DFT results

Calculations on orthorhombic zirconium(IV) oxide (ZrO$_{2}$) (No. 62) with rigid-ion Morse (force field) yield a unit cell volume (Z = 4) of 264.6 Å³.

With PET-OMAD-S (machine-learned potential), we obtain for monoclinic MgZn$_{2}$Cd$_{3}$S$_{2}$Se$_{4}$ (No. 8) a unit cell volume (24 atoms) of 590.4 Å³.

With rev-vdW-DF2, we obtain for rock salt germanium(II) sulfide (No. 225) a unit cell volume (Z = 4) of 158.3 Å³.

Calculations on monoclinic In$_{2}$TaNbO$_{8}$ (No. 3) with MACE-MPA-0 (machine-learned potential) yield a unit cell volume of 151.1 Å³ and a number of atoms in the cell of 12.

Calculations on cubic YSn$_{3}$ with DFT (PBE) yield a unit cell volume (4 atoms) of 105.4 Å³.

Calculations on monoclinic C$_{10}$H$_{11}$F$_{4}$N$_{3}$O$_{6}$ (No. 5) with r2SCAN+rVV10 yield a unit cell volume (Z = 4) of 1236 Å³.

Calculations on cubic strontium dichloride with SevenNet-l3i5 (machine-learned potential) yield a unit cell volume of 349.6 Å³ and a number of atoms in the cell of 12.

With DFT (PBEsol), we obtain for Ir3Ge2 (P-3m1) a unit cell volume of 76.00 Å³ and a number of formula units Z of 1.

Calculations on Mg3Hg3Zn2Se8 (Cmm2) with PET-OMat-S (machine-learned potential) yield a unit cell volume (32 atoms) of 878.3 Å³ and a volume per atom of 27.45 Å³.

With PET-MAD-S 1.6 (machine-learned potential), we obtain for FeB-type titanium monosilicide (No. 62) a unit cell volume of 118.6 Å³, a number of formula units Z of 4 and a volume per atom of 14.83 Å³.

With DFT (r2SCAN), we obtain for NbWB2 (P-1) a unit cell volume of 86.61 Å³, a number of formula units Z of 2 and a volume per atom of 10.83 Å³.

Calculations on diamond cubic elemental silicon with PW91 yield a unit cell volume of 163.8 Å³ and a number of atoms in the cell of 8.

Calculations on monoclinic Ta$_{2}$V$_{2}$CrRh (No. 8) with r2SCAN+rVV10 yield a unit cell volume (Z = 4) of 348.5 Å³.

Calculations on wurtzite beryllium selenide with hybrid DFT (HSE06) yield a unit cell volume (4 atoms) of 68.14 Å³ and a volume per atom of 17.03 Å³.

With r2SCAN+rVV10, we obtain for tetragonal caesium tetrachlorogallate (CsGaCl$_{4}$) (No. 88) a unit cell volume (Z = 4) of 789.8 Å³ and a volume per atom of 32.91 Å³.

With DFT (r2SCAN), we obtain for tetragonal Pd$_{2}$PtAu (No. 123) a unit cell volume of 62.69 Å³ and a number of atoms in the cell of 4.

Calculations on rhombohedral LiVB$_{3}$ (No. 166) with DFT (r2SCAN) yield a unit cell volume (hexagonal axes, Z = 6) of 282.6 Å³ and a volume per atom of 9.420 Å³.

With hybrid DFT (HSE06), we obtain for SnSi4O9 (C2) a unit cell volume of 312.4 Å³ and a number of formula units Z of 2.

With DFT (r2SCAN), we obtain for orthorhombic Ag$_{5}$Fe$_{3}$In$_{2}$S$_{10}$ (No. 25) a unit cell volume of 444.8 Å³ and a number of formula units Z of 1.

Calculations on CdI2-type hafnium(IV) selenide with optB86b-vdW yield a unit cell volume of 74.64 Å³ and a number of formula units Z of 1.

With optB88-vdW, we obtain for orthorhombic ZrTiCu (No. 65) a unit cell volume (12 atoms) of 207.3 Å³.

Calculations on Ca4Mg3Au (P4/mmm) with DFT (r2SCAN) yield a unit cell volume of 232.3 Å³ and a number of atoms in the cell of 8.

Calculations on tetragonal Ti$_{2}$CoIr$_{2}$CuGa$_{2}$ (No. 115) with DFT (PBEsol) yield a unit cell volume of 108.0 Å³ and a number of formula units Z of 1.

With PET-OMat-S (machine-learned potential), we obtain for LaVO3 (Pnma) (remark: not the ground state) a unit cell volume (Z = 4) of 252.2 Å³ and a volume per atom of 12.61 Å³.